Formula, Space group, Theory, Result
ZrNb2N, "P4/nmm, #129", r²SCAN, unit cell volume 123.1 Å³; number of formula units Z 2; volume per atom 15.39 Å³
In3Ga2As3Sb2, "R3m, #160", GGA-PBEsol, conventional cell volume (hexagonal axes) 853.6 Å³; number of formula units Z 3
Na2La2Zr3O10, "I4/mmm, #139", GGA-PBEsol, unit cell volume 489.9 Å³; number of atoms in the cell 34
RhIrNiAl, R3m, optB88-vdW, unit cell volume (hexagonal axes) 328.2 Å³; number of atoms in the cell 24; volume per atom 13.67 Å³
cubic antiperovskite Sr3NSb, -, LAK, conventional cell volume (Z = 1) 143.5 Å³
CuGa2RhS5, "Pm, #6", r2SCAN+rVV10, unit cell volume 1363 Å³; number of formula units Z 8; volume per atom 18.93 Å³
Ta4NiB, "P4/mcc, #124", r²SCAN, volume of the conventional unit cell (12 atoms) 173.9 Å³
Ga2AsN, "P-4m2, #115", GGA-PBEsol, cell volume V 65.61 Å³; number of formula units Z 1